Computed values

According to r²SCAN, YRh2Cu3 in P6/mmm has a magnetic polarization J of 0.098 T and a P(EF) of -42 %.
According to r2SCAN+rVV10, C20H30MnN16O4S2 in P-1, #2 has a magnetic polarization J of 0.080 T.